Calculated properties

Crystal & Space group & Theory & Result \\
\hline
CdHPO3 & R-3 & DFT (r2SCAN) & rigidity modulus 24.1 GPa; modulus of elasticity 64.6 GPa; lateral contraction ratio ν 0.34; theoretical density 4.29 g/cc; incompressibility K 67.4 GPa; A$_{U}$ 0.60 \\
ZnIn$_{3}$AsSe$_{4}$ & P1, no. 1 & r²SCAN+rVV10 & rigidity modulus 20 GPa; modulus of elasticity 51 GPa \\
LaY5Al4 & P4/mmm & DFT (r2SCAN) & rigidity modulus 33.2 GPa; modulus of elasticity 81.7 GPa; lateral contraction ratio ν 0.23; theoretical density 4.43 g/cc; incompressibility K 50.7 GPa; A$_{U}$ 1.9 \\
palladium selenide Pd$_{2}$Se$_{3}$ & Cmcm, no. 63 & r²SCAN+rVV10 & rigidity modulus 15.6 GPa; modulus of elasticity 40.6 GPa; lateral contraction ratio ν 0.30; theoretical density 6.57 g/cc; incompressibility K 28.8 GPa; A$_{U}$ 3.6 \\
ZrTeS & C2/m & r²SCAN+rVV10 & rigidity modulus 19.3 GPa; modulus of elasticity 47.6 GPa; lateral contraction ratio ν 0.23; theoretical density 5.07 g/cc; incompressibility K 25.8 GPa; A$_{U}$ 3.5 \\
intermetallic Ca$_{4}$MgAu$_{5}$ & P4/mmm, no. 123 & DFT (r2SCAN) & rigidity modulus 22.2 GPa; modulus of elasticity 59.2 GPa; lateral contraction ratio ν 0.34; theoretical density 8.72 g/cc; incompressibility K 60.5 GPa; A$_{U}$ 0.15 \\
intermetallic Ni$_{6}$GaSn & P$\bar{6}$m2, no. 187 & DFT (r2SCAN) & rigidity modulus 78.6 GPa; modulus of elasticity 207 GPa; lateral contraction ratio ν 0.32; theoretical density 9.47 g/cc; incompressibility K 190 GPa; A$_{U}$ 0.17 \\
HfMnRuIr & F-43m & DFT (r2SCAN) & rigidity modulus 88.0 GPa; modulus of elasticity 231 GPa; lateral contraction ratio ν 0.32; theoretical density 14.1 g/cc; incompressibility K 209 GPa; A$_{U}$ 0.10 \\
intermetallic PdAg & P$\bar{6}$m2, no. 187 & DFT (r2SCAN) & rigidity modulus 45.7 GPa; modulus of elasticity 124 GPa; lateral contraction ratio ν 0.35; theoretical density 11.1 g/cc; incompressibility K 142 GPa; A$_{U}$ 0.36 \\
YPt4In4 & P63/mmc & DFT (r2SCAN) & rigidity modulus 46.2 GPa; modulus of elasticity 124 GPa; lateral contraction ratio ν 0.34; theoretical density 12.2 g/cc; incompressibility K 132 GPa; A$_{U}$ 0.20 \\
calcium nickel phosphide Ca$_{3}$Ni$_{2}$P$_{3}$ & Cmcm, no. 63 & DFT (r2SCAN) & rigidity modulus 52.5 GPa; modulus of elasticity 129 GPa; lateral contraction ratio ν 0.23; theoretical density 3.71 g/cc; incompressibility K 79.2 GPa; A$_{U}$ 0.18 \\
calcium palladium silicide CaPd$_{2}$Si & Pnma, no. 62 & DFT (r2SCAN) & rigidity modulus 41.5 GPa; modulus of elasticity 111 GPa \\
intermetallic SrCu$_{2}$Zn$_{9}$ & I4$_{1}$/amd, no. 141 & DFT (r2SCAN) & rigidity modulus 51 GPa; modulus of elasticity 128 GPa \\
thallous selenide (Tl$_{2}$Se) & P6$_{3}$/mmc, no. 194 & r²SCAN+rVV10 & rigidity modulus 7 GPa; modulus of elasticity 19 GPa \\
manganese iron phosphide Mn$_{3}$FeP$_{4}$ & Pm, no. 6 & DFT (r2SCAN) & rigidity modulus 123 GPa; modulus of elasticity 280 GPa; lateral contraction ratio ν 0.14; theoretical density 5.93 g/cc; incompressibility K 127 GPa; A$_{U}$ 0.18 \\
strontium chromium niobium oxide Sr$_{4}$CrNb$_{3}$O$_{12}$ & Im$\bar{3}$m, no. 229 & r²SCAN+U & rigidity modulus 96.1 GPa; modulus of elasticity 245 GPa; lateral contraction ratio ν 0.28; theoretical density 5.68 g/cc; incompressibility K 183 GPa; A$_{U}$ 0.14 \\